Simulation summary

Within DFT (PBEsol), the Al2GaN3 (100) surface (space group C2/m) (12.3 Å film) is found to have a surface EA of 2.95 eV.
BCuIr2Y (space group P4/mmm) was studied in r2SCAN meta-GGA (remark: metallic, and in good metals electrons carry most of the heat), where its K/G equals 3.16, its longitudinal sound velocity equals 4.73 km/s, its shear wave velocity equals 2.23 km/s, its Debye sound velocity vD equals 2.51 km/s, its Debye temperature equals 306 K and its glass limit of κ_lat equals 0.86 W/(m·K).
Within r2SCAN meta-GGA, As2Mg (space group I4122) is found to have a maximum longitudinal piezoelectric stress coefficient of 0.00 C/m2, a longitudinal d_max of 0.0 pC/N, a maximum shear piezoelectric response d_shear of 2.1 pC/N, a magnitude of the piezoelectric charge constant under hydrostatic pressure of 0.0 pC/N, a highest longitudinal piezoelectric coefficient g of 0.0 mV m/N and a largest electromechanical coupling k_t² of 0.0 %.
Within r2SCAN meta-GGA, Sc6Ge2Te3Se (space group C2/m) is found to have an absorptive part of the interband relative permittivity at 3 eV of 10 and an absorptive part of the interband relative permittivity at 5 eV of 7.6.